First-principles data

* Sn2MnF6 in P-3m1: r2SCAN+U+rVV10 net magnetic moment μ 0.56 μB/atom
* Ni2NdMgP2 in P-3m1: HSE06 theoretical band-gap energy 0.00 eV
* Ga2Ag2Te3Se in C2, electrons in the conduction band: r2SCAN with spin–orbit coupling (remark: The undoped crystal's own electrons and holes change the coefficient by 10 μV/K or more up to 10¹⁸ per cm³ at 900 K, and the second set's often at heavier doping and lower temperature too. Those values hang on the gap, and on giving electrons and holes the same relaxation time. r2SCAN usually makes a gap too narrow. HSE06 gives these bands a gap of 1.11 eV) maximum S²σ/τ at 600 K for abs(S) ≥ 100 μV/K 3.0 ×10¹⁰ W/(m K² s), maximum S²σ/τ at 900 K for abs(S) ≥ 100 μV/K 7.6 ×10¹⁰ W/(m K² s)
* Cu2Pt in Cmcm: HSE03 theoretical band-gap energy 0.00 eV
* Ba3Se2Te in P-3m1: PBEsol heat of formation -1.97 eV/atom
* GeSeS in P21/c: r2SCAN and r2SCAN+rVV10 high-frequency dielectric constant ε_∞ 5.71, ionic dielectric constant 1.65, optical refractive index 2.39, optical anisotropy Δn 0.202, reflectance in the transparent region below the gap 0.168, optical polarizability 11.3 Å³ per formula unit
* MoSr2BaN4 in Pmn21: HSE06 theoretical E_g^dir 3.21 eV, theoretical E_g (with SOC) 3.17 eV
* Mg10Zn3Ga3 in P-62m: r2SCAN+rVV10 electronic density of states near the Fermi level (within about 0.4 eV) 0.339 states/eV per atom
* In5Ga2Bi5 in C2/m: r2SCAN+rVV10 color coordinate L* 89, a* value 1, b* coordinate in CIELAB colour space 3, CIELAB chroma C* 3
* paratellurite (TeO2): revPBE+D3 (remark: of the electrons alone, at long wavelengths) optical refractive index 2.43, optical anisotropy Δn 0.173; vs experiment: refractive index 2.26 (at 633 nm), size of the birefringence 0.16 (paratellurite, single crystal, at 589 nm)
* LuTlTe2 in R-3m, interstitial thallium, in the growth that favours it most: r2SCAN+rVV10 with HSE06 band edges defect formation energy with E_F halfway between the VBM and CBM 2.09 eV
* TaCl4 in C2/m, neutral Cl vacancy (site 1 of 3), 40-atom cell, Cl-rich: PET-OMat-S+D3(BJ) (machine-learned potential) formation enthalpy 4.26 eV
* AlGaO3 in Pna21, (100)-oriented surface, 2 O (out of Ga2Al2O3) termination above Ga2Al2O (out of Ga2Al2O3) and 6 O, from the bulk band edges: HSE06 conduction band minimum below the vacuum level 2.98 eV
* Zn4Ni4Sr3 in I-43m: r²SCAN color coordinate L* 78, a* value 0.00, b* coordinate in CIELAB colour space 7, CIELAB chroma C* 7
* GaAuPdZr in F-43m: r²SCAN real part of the relative permittivity at 633 nm -3.6, ε_2 at 633 nm 17
* bilayer with WSSe on top of GaTe: r2SCAN+rVV10 E_bind 14.51 meV/Å², interlayer distance 3.735 Å, potential step due to the interface dipole 0.008 eV